Calculated properties

Within DFT (PBE), the zirconium titanium carbide Zr2TiC3 (space group P-3m1, #164) is found to have a unit cell volume (6 atoms) of 72.74 Å³ and a volume per atom of 12.12 Å³.
Within DFT (r2SCAN), CoSi26C27 (space group F-43m, #216) is found to have a unit cell volume of 2242 Å³ and a number of atoms in the cell of 216.
Within DFT (r2SCAN), intermetallic ScZr2Rh (space group P4mm, #99) is found to have a unit cell volume of 81.52 Å³ and a number of formula units Z of 1.
CaC2-type BaC2 was studied in B3LYP, where its unit cell volume (Z = 2) equals 143.3 Å³.
Within DFT (LDA), AsGaSc2N4 (space group Pm) is found to have a unit cell volume (Z = 1) of 102.2 Å³.
BP (space group P63/mmc, #194) was studied in DFT (LDA), where its unit cell volume equals 61.95 Å³ and its number of atoms in the cell equals 4.
the hafnium zirconium oxide Hf2Zr2O (space group P4/mmm, #123) was studied in DFT (r2SCAN), where its unit cell volume (5 atoms) equals 92.30 Å³.
the hafnium titanium silicide HfTi2Si2 (space group I4/mmm, #139) was studied in DFT (PBE), where its unit cell volume (Z = 2) equals 165.5 Å³.
Within r²SCAN+rVV10, Bi(OH)F2 (space group P1, #1) is found to have a unit cell volume (Z = 4) of 242.6 Å³.
Within r²SCAN+rVV10, the barium silver magnesium chloride BaAgMgCl6 (space group C2, #5) is found to have a unit cell volume of 495.4 Å³ and a number of formula units Z of 2.
Sc3GeS2 (space group P-3m1, #164) was studied in DFT (PBEsol), where its unit cell volume (Z = 1) equals 108.8 Å³.
Sc8P3I3 (space group C2/m) was studied in DFT (PBE), where its unit cell volume equals 666.1 Å³ and its number of atoms in the cell equals 28.
Within DFT (r2SCAN), the silver gallium telluride AgGaTe2 (space group R-3m, #166) is found to have a unit cell volume (hexagonal axes, 12 atoms) of 297.5 Å³.
Within DFT (PBEsol), ZnGeN2 (space group P21/c, #14) is found to have a unit cell volume (16 atoms) of 191.0 Å³ and a volume per atom of 11.94 Å³.
RbMg4P2As (space group P4/mmm, #123) was studied in PET-OMat-S (machine-learned potential), where its unit cell volume (8 atoms) equals 203.6 Å³.
Within HSE06+D3(BJ), W3S5Se (space group P3m1, #156) is found to have a unit cell volume of 153.6 Å³ and a number of formula units Z of 1.
Within DFT (PBEsol), intermetallic TiRh2 (space group C2/m, #12) is found to have a unit cell volume (Z = 4) of 168.2 Å³.
Within SevenNet-0 (machine-learned potential), Ga4AlBAs6 (space group P3m1, #156) is found to have a unit cell volume (Z = 1) of 261.8 Å³.
the cadmium zinc oxide CdZnO2 (space group R3m, #160) was studied in PET-OMAD-S+D3(BJ) (machine-learned potential), where its unit cell volume (hexagonal axes) equals 162.4 Å³, its number of formula units Z equals 3 and its volume per atom equals 13.53 Å³.
Within DFT (PBEsol), fluorite-type SrCl2 (space group Fm-3m) is found to have a unit cell volume (12 atoms) of 330.5 Å³.
B33 HfPt (space group Cmcm) was studied in DFT (r2SCAN), where its unit cell volume equals 148.5 Å³ and its number of formula units Z equals 4.
Within rMS-RPBEl, intermetallic InAl2 (space group C2/m, #12) is found to have a unit cell volume of 118.5 Å³ and a number of atoms in the cell of 6.
Within DFT (r2SCAN), Sc2Ni3Ge5 (space group Cmc21) is found to have a unit cell volume of 604.0 Å³, a number of formula units Z of 4 and a volume per atom of 15.10 Å³.
Within PET-OMAD-S (machine-learned potential), Al5As4Sb (space group R3m) is found to have a unit cell volume (hexagonal axes, 30 atoms) of 721.5 Å³ and a volume per atom of 24.05 Å³.
intermetallic Zr3Pt2Al (space group Fd-3m, #227) was studied in DFT (r2SCAN), where its unit cell volume (96 atoms) equals 1805 Å³.
Within DFT (LDA), intermetallic Rb2Pt (space group Fm-3m, #225) is found to have a unit cell volume (12 atoms) of 430.4 Å³.
Bi3AsTe3 (space group R3m, #160) was studied in r²SCAN+rVV10, where its unit cell volume (hexagonal axes, 21 atoms) equals 682.5 Å³.
Within DFT (r2SCAN), La2Ni4IrSb3 (space group P-4m2) is found to have a unit cell volume (10 atoms) of 193.1 Å³.
Within DFT (r2SCAN), LiCaIrH6 (space group R3m) is found to have a unit cell volume (hexagonal axes) of 312.1 Å³ and a number of formula units Z of 3.
Within DFT (PBEsol), In4NAs3 (space group Pmm2, #25) is found to have a unit cell volume of 195.2 Å³, a number of atoms in the cell of 8 and a volume per atom of 24.40 Å³.
intermetallic TlIn4 (space group I4/m, #87) was studied in r²SCAN+rVV10, where its unit cell volume (10 atoms) equals 263.6 Å³ and its volume per atom equals 26.36 Å³.
the rubidium copper manganese telluride RbCuMnTe2 (space group I-4m2, #119) was studied in DFT (PBEsol), where its unit cell volume equals 275.4 Å³ and its number of formula units Z equals 2.